| compound | space group | method | reflectivity (450 nm) [%] | reflectivity (550 nm) [%] | reflectivity (633 nm) [%] | reflectivity (650 nm) [%] |
|---|---|---|---|---|---|---|
| Ti5S4 | I4/m, tetragonal | r2SCAN meta-GGA | 46 | 50 | 49 | 49 |
| VMnFeSi | F-43m | r2SCAN meta-GGA | 65 | 65 | 62 | 62 |
| In2Ga7Sn | Cmmm, orthorhombic | r2SCAN meta-GGA | 84 | 83 | 84 | 84 |
| Cu3Ag3Zn2 | Pm, monoclinic | r2SCAN meta-GGA | 62 | 84 | 89 | 90 |
| ScMg14In | P4/mmm, tetragonal | r2SCAN meta-GGA | 84 | 83 | 86 | 86 |
| Sc2ZrIr | Pnma, orthorhombic | r2SCAN meta-GGA | 43 | 50 | 54 | 54 |
| ordered Hf0.5Ti0.5B2 | P6/mmm, hexagonal | r2SCAN meta-GGA | 50 | 54 | 55 | 56 |